Simulation summary

Task: estimate the DFT-r2SCAN result for TiTaNb2 in P4/mmm.
Answer: density of states at the Fermi energy 1.61 per eV per atom

Q: What does DFT-r2SCAN give for SrPt3Ge in I4mm?
A: The density of states at the Fermi energy is 0.27 per eV per atom.

Q: What does DFT-r2SCAN give for Ba5Pt2Au2 in Cmce?
A: The density of states at the Fermi energy is 0.46 per eV per atom.

Task: estimate the DFT-r2SCAN result for Mg4InGa5 in P4/mmm.
Answer: density of states at the Fermi energy 0.34 per eV per atom

Q: What does DFT-r2SCAN give for CeEuN2 in R-3m?
A: The density of states at the Fermi energy is 0.76 per eV per atom.

Q: What does DFT-r2SCAN give for Ca6InO8 in Fm-3m?
A: The density of states at the Fermi energy is 0.31 per eV per atom.

Task: estimate the DFT-r2SCAN result for MnAuZn4 in P6/mmm.
Answer: density of states at the Fermi energy 0.25 per eV per atom

Task: estimate the DFT-r2SCAN result for Fe4CoPd15 in P4/mmm.
Answer: density of states at the Fermi energy 0.56 per eV per atom

Q: What does DFT-r2SCAN give for TiNi14Si in P4/mmm?
A: The density of states at the Fermi energy is 1.23 per eV per atom.

Task: estimate the DFT-r2SCAN result for Mg2Fe3P in R-3m.
Answer: density of states at the Fermi energy 0.67 per eV per atom

Task: estimate the DFT-r2SCAN result for Ni4RhPt4 in I4/mmm.
Answer: density of states at the Fermi energy 0.94 per eV per atom

Q: What does DFT-r2SCAN give for Pt5Sb2 in C2/c?
A: The density of states at the Fermi energy is 0.46 per eV per atom.